| crystal | functional | remark | harmonic c<sub>V</sub> at 500 K [J g⁻¹ K⁻¹] | harmonic c<sub>V</sub> at 600 K [J g⁻¹ K⁻¹] |
|---|---|---|---|---|
| melt-quenched amorphous Fe<sub>70</sub>Mo<sub>12</sub>B<sub>18</sub> (at.%) | r2SCAN | a learned potential made the glass | 0.449 | 0.456 |